Computed values

DFT-HSE06 gives interstitial Ti (Tiᵢ) diffusion in Y₂O₃ (bixbyite, 2+ charge state, unpaired electrons: 2) (remark: this method missed its lab check) an energy barrier for migration in three dimensions of 2.07 eV.
DFT-r2SCAN gives O-vacancy-assisted migration of O-site F in ZrO₂ (space group #14) (monoclinic, 1+ charge state) a 2D migration barrier in the (1 0 0) plane of 2.48 eV, a maximum saddle-point energy of jumps in which the solute moves of 1.98 eV and an upper limit on E_mig for 3D diffusion of 2.90 eV.
RPA+ on r2SCAN's orbitals gives interstitial Be (Beᵢ) diffusion in Al₂O₃ (corundum, 2+ charge state) (remark: this method missed its lab check) an energy barrier for migration in three dimensions of 1.86 eV.
DFT-r2SCAN gives interstitial Al (Alᵢ) diffusion in CdTe (space group #216) (zinc-blende, 1+ charge state) a 3D migration energy barrier E_m of 0.58 eV.
DFT-HSE06 predicts that interstitial Sb (Sbᵢ) diffusion in ZnTe (zinc-blende, 1- charge state) (remark: The final single points moved r2SCAN's barrier by +0.14 eV, so it depends on the k-points, or on which electronic state a run finds; this method missed its lab check) has an energy barrier for migration in three dimensions of 0.52 eV.
r2SCAN on a learned potential's paths predicts that Ba migration by the interstitial mechanism in Ba2Ta6O15(TeO3)2 (space group C2/m) (charge: 2, path: the easiest) has an E_mig of 5.56 eV.
HSE06 on a learned potential's paths gives vacancy-mediated La self-diffusion in LuLaO₃ (space group #62) (ion charge: 3, path: the easiest) an E_mig of 3.24 eV.
RPA+ on HSE06's orbitals predicts that interstitial W (Wᵢ) diffusion in InP (zinc-blende, 1+ charge state, unpaired electrons: 1) (remark: The search reached its limit of time before it had tried every likely hop, so a lower path is likelier than usual; If the spin changes on the way, to 3 unpaired electrons, the barrier in r2SCAN could be as low as 0.95 eV; If the spin changes on the way, to 3 unpaired electrons, the barrier in HSE06 could be as low as 0.78 eV) has an energy barrier for migration in three dimensions of 1.22 eV.
r2SCAN on a learned potential's paths predicts that interstitial Rh (Rhᵢ) diffusion in ZnRhY (space group #63) (path: the easiest) has an E_mig of 0.77 eV.
HSE06 on a learned potential's paths gives interstitial S (Sᵢ) diffusion in rock-salt MgS (path: the easiest) an E_mig of 0.32 eV.
RPA+ on r2SCAN's orbitals gives Hf migration by the interstitial mechanism in GaP (zinc-blende, charge +4) an energy barrier for migration in three dimensions of 2.40 eV.
RPA+ on r2SCAN's orbitals gives F migration by the interstitial mechanism in In2O3 (bixbyite, charge -1) (remark: this method missed its lab check) an energy barrier for migration in three dimensions of 1.79 eV.
DFT-HSE06 gives Ga migration by the vacancy mechanism in SnO2 (space group P42/mnm) (rutile, on Sn's site, paired with a vacancy of Sn, charge -5) (remark: r2SCAN's barrier changed by -0.32 eV from the smaller supercell to the larger, so it may not be converged in the cell's size; The guest and the vacancy have formal charges of one sign, so they may repel, and be kept together only by the definition) a migration barrier along [0 0 1] of 2.02 eV and a maximum saddle-point energy of jumps in which the solute moves of 1.73 eV.
DFT-r2SCAN predicts that Hf-vacancy-assisted migration of Hf-site Mg in HfO₂ (polar orthorhombic, 6- charge state) (remark: The guest and the vacancy have formal charges of one sign, so they may repel, and be kept together only by the definition; this method missed its lab check) has a migration barrier along [0 0 1] of 2.38 eV.
DFT-r2SCAN predicts that S migration by the interstitial mechanism in GeO2 (space group P42/mnm) (rutile, charge +2) has a migration barrier along [1 1 0] of 2.32 eV and an upper limit on E_mig for 3D diffusion of 2.51 eV.
RPA+ on r2SCAN's orbitals predicts that interstitial Au (Auᵢ) diffusion in HfSiO₄ (zircon-type, 1+ charge state) (remark: this method missed its lab check) has a migration barrier along [0 0 1] of 0.09 eV.